* Bi3SbGeTe7 in P-3m1, random alloy: r2SCAN+rVV10 ΔH_mix 0.4 meV/atom, interaction parameter Ω 0.006 eV per shared site, density 7.16 g/cm3, relative volume of mixing ΔV_mix/V_Vegard 0.2 %
* K4CdBi2 in C2221: r2SCAN+rVV10 main component V_zz of the EFG tensor at Cd -26.9 ×10²¹ V/m², electric field gradient asymmetry η at the cadmium nucleus 0.01, main component V_zz of the EFG tensor at Bi 37.6 ×10²¹ V/m², electric field gradient asymmetry η at the bismuth nucleus 0.17, size of the Bi NMR quadrupolar coupling C_Q 384 MHz, highest-frequency Bi NQR line 63.9 MHz
* Y2FeCo3Si4 in P-4m2: DFT (r2SCAN) shear elastic modulus 108 GPa, Young's modulus of elasticity 264 GPa, Poisson ratio 0.22, density 5.98 g/cm3, K 155 GPa, A^U 0.14
* Cd2ZnAsP in I41/acd, temperature: 300: Boltzmann equation in PET-MAD, on a structure that the potential relaxed and DFT didn't mean relative phonon linewidth at room temperature (BTE, machine-learning potential) 12.73 %
* Fe8Ti3O18 in P3: r2SCAN+U density 4.80 g/cm3, E_compound − E_competing phases 45 meV/atom
* CuIn3P2Te2 in P-4m2, H_i defect: r2SCAN+rVV10 with HSE06 band edges ε(+1/−1) − E_v 0.51 eV, E_c − ε(+1/−1) 0.30 eV
* CaMnCoAs2 in Cm: DFT (r2SCAN) C11 89.4 GPa, C12 47.2 GPa, C13 27.7 GPa, C22 119 GPa, C23 25.7 GPa, C33 100 GPa
* EuIrAl4Si2 in P4/mmm: DFT (r2SCAN) shear elastic modulus 55.4 GPa, Young's modulus of elasticity 141 GPa, Poisson ratio 0.27, density 5.84 g/cm3, K 103 GPa, A^U 0.12
* m-ZrO2, Al_Zr-Si_Zr associate: hybrid DFT (HSE06) (remark: shallow levels aren't counted) most negative stable charge state -1 e
* O3-NaCoO2 in R-3m: r2SCAN+U electron Fröhlich coupling constant 1.30, electron polaron binding energy 93 meV, electron-polaron mass m_pol 1.6 m₀, Fröhlich polaron coupling constant for holes 2.07, E_bind of the hole polaron 150 meV, polaron-renormalized hole effective mass 4.9 m₀
* AgCd2AlSe4 in I-42m: r2SCAN+rVV10 root-mean-square displacement of selenium along the c axis at 298 K 0.131 Å, rms vibrational amplitude of selenium in a direction perpendicular to c at 298 K 0.124 Å
* MgHgSi2As4 in I-4, electrons: HSE06 + spin-orbit coupling S at carrier concentration 1e+18 cm⁻³ and T = 900 K -476 uV/K, S at carrier concentration 1e+19 cm⁻³ and T = 900 K -294 uV/K, S at carrier concentration 1e+20 cm⁻³ and T = 900 K -156 uV/K
* CoSnF4 in P-1: r2SCAN+U shifted to the HSE06 gap index of refraction at 589 nm for light polarized 45° from the c-axis 1.76, refractive index at 589 nm in a direction 27° from the a axis 1.80, n(589 nm) at 10° from the b axis 1.86
* Pd2Si(100) slab in I4/mmm: DFT (r2SCAN) surface energy σ 1.29 J/m2
* LaCuAu4In2 in R-3m: DFT (r2SCAN) ε″ (interband, 0.5 eV) 58, ε″ (interband, 0.75 eV) 45, ε″ (interband, 1 eV) 48, ε″ (interband, 1.25 eV) 33, ε″ (interband, 1.5 eV) 29, ε″ (interband, 2 eV) 17
* Ca8PdSn2 in C2/m: DFT (r2SCAN) N(E_F) 0.34 per eV per atom